DFT results

compound, space group, functional, remark, result
ordered Ga₀.₅Al₀.₅As₀.₅Sb₀.₅, Pmm2, DFT (LDA), -, unit-cell volume 100.4 Å³; number of atoms in the cell 4; volume per atom 25.09 Å³
Ti₂GeN, P6₃/mmc, DFT-r2SCAN, -, unit-cell volume 101.9 Å³; number of atoms in the cell 8
Ra₃CaO₄, Cmmm, optPBE-vdW, -, unit-cell volume 344.3 Å³; number of atoms in the cell 16; volume per atom 21.52 Å³
Al2AsSb, Pmm2, DFT-PBEsol, -, unit-cell volume 310.5 Å³; number of formula units Z 3; volume per atom 25.88 Å³
Ba₃TlO, Pm3̄m, DFT-PBE, -, unit-cell volume (Z = 1) 168.9 Å³
GdCo₂SiC, Cmcm, DFT-r2SCAN, -, unit-cell volume 261.0 Å³; number of formula units Z 4; volume per atom 13.05 Å³
B₆N₃As₂P, P31m, DFT (LDA), -, unit-cell volume 109.8 Å³; number of atoms in the cell 12; volume per atom 9.150 Å³
Sn7Nb4O24, C2/m, DFT-r2SCAN, -, unit-cell volume (70 atoms) 861.0 Å³; volume per atom 12.30 Å³
NbZn2, Fd-3m, r2SCAN+SOC, -, unit-cell volume 353.3 Å³; number of atoms in the cell 24
wolframite indium orthotantalate, -, LAK, -, unit-cell volume (12 atoms) 148.2 Å³
K₃O, P6₃/mcm, r2SCAN+D3, -, unit-cell volume 358.8 Å³; number of atoms in the cell 8; volume per atom 44.85 Å³
Pb₃SnBeTe₅, R3m, MACE-MPA-0 (machine-learned potential), -, unit-cell volume (hexagonal axes) 976.8 Å³; number of formula units Z 3
rubidium metavanadate, Pbcm, r2SCAN+U, -, unit-cell volume (20 atoms) 344.4 Å³; volume per atom 17.22 Å³
SnGeTeS, R3m, r2SCAN+rVV10, -, unit-cell volume (hexagonal axes) 315.1 Å³; number of formula units Z 3; volume per atom 26.26 Å³
zinc telluride, P6₄22, DFT-PBEsol, -, unit-cell volume (6 atoms) 150.9 Å³
Cu₂HPS₄, P1, SG4, -, unit-cell volume 128.6 Å³; number of atoms in the cell 8
KGaGe, P6₃/mmc, DFT-PBE, -, unit-cell volume (6 atoms) 175.3 Å³
KBeAsO₄, I4̄, DFT-r2SCAN, -, unit-cell volume 194.6 Å³; number of formula units Z 2
lutetium oxide fluoride, P2₁/m, DFT-HSE06, -, unit-cell volume (Z = 2) 81.06 Å³
cadmium diarsenate, P1̄, DFT-PBEsol, -, unit-cell volume (22 atoms) 304.2 Å³
copper(II) aluminate spinel, -, DFT-r2SCAN, -, unit-cell volume 527.5 Å³; number of atoms in the cell 56
Ag3Zn3AlSn, Pm, SevenNet-0 (machine-learned potential), -, unit-cell volume 146.0 Å³; number of atoms in the cell 8; volume per atom 18.25 Å³
Ir₂ZnSi₂, P3̄m1, PET-MAD-S 1.6 (machine-learned potential), doubtful: it relaxed to a cell whose proportions differ from the given one's by over 8%, unit-cell volume (Z = 1) 73.06 Å³
Cs₂NaPb₃I₉, P3̄m1, DFT-PBE, -, unit-cell volume (15 atoms) 779.0 Å³